Boltzmann equation in the hybrid HSE06 gives wurtzite-derived Mg₂PN₃ (temperature: 300) a HSE06-BTE ⟨κ_l⟩ at 300 K of 28.39 W/m·K, a HSE06 Boltzmann-transport lattice thermal conductivity κ_l along the poorest-conducting direction at 300 K of 23.25 W/m·K, a max/min LTC anisotropy at 300 K (DFT-HSE06 + BTE) of 1.40, an average fractional linewidth Γ/ω at T = 300 K from the HSE06 phonon BTE of 0.89 % and an off-diagonal fraction κ_OD/κ_L at 300 K from phonon Boltzmann transport at the HSE06 level of 1.40 %.